Calculated properties

* orthorhombic Tl$_{2}$Ba$_{4}$Cu$_{2}$O$_{9}$ in Pmmm, no. 47: DFT-r2SCAN cell volume 291.0 Å³, number of atoms in the cell 17
* kesterite ZnCu$_{2}$GeSe$_{4}$: DFT-r2SCAN unit-cell volume (Z = 2) 348.6 Å³
* Na2LaSbSe4 in P2/m: r2SCAN+rVV10 unit cell volume (Z = 1) 213.8 Å³
* Ca2ZrTiO6 in I4/m: SevenNet-l3i5 (machine-learned potential) unit-cell volume 250.8 Å³, number of atoms in the cell 20, volume per atom 12.54 Å³
* GdRuGe2 in P21/m: DFT-PBEsol unit-cell volume (8 atoms) 152.9 Å³
* trigonal Ba$_{3}$ZnPu$_{2}$O$_{9}$ in P$\bar{3}$m1, no. 164: DFT-r2SCAN unit-cell volume 230.1 Å³, number of formula units Z 1
* tetragonal WSiC$_{2}$ in P$\bar{4}$m2, no. 115: MACE-MPA-0 (machine-learned potential) volume of the unit cell (Z = 1) 46.37 Å³
* monoclinic ZnScNb$_{2}$N$_{5}$ in Cm, no. 8: DFT-r2SCAN volume of the unit cell (18 atoms) 217.4 Å³
* Au2Al2S3Te in C2: PET-OMat-S (machine-learned potential) cell volume V 382.2 Å³, number of formula units Z 2
* trigonal Ca$_{7}$Pd$_{8}$GeTe$_{8}$O$_{48}$ in P3, no. 143: DFT-r2SCAN unit cell volume 928.1 Å³, number of formula units Z 1
* triclinic C$_{13}$H$_{16}$N$_{2}$S in P$\bar{1}$, no. 2: r2SCAN+rVV10 cell volume 596.5 Å³, number of atoms in the cell 64, volume per atom 9.320 Å³
* Ti$_{2}$CSn MAX phase: PET-MAD-S 1.6 (machine-learned potential) volume of the unit cell 119.8 Å³, number of formula units Z 2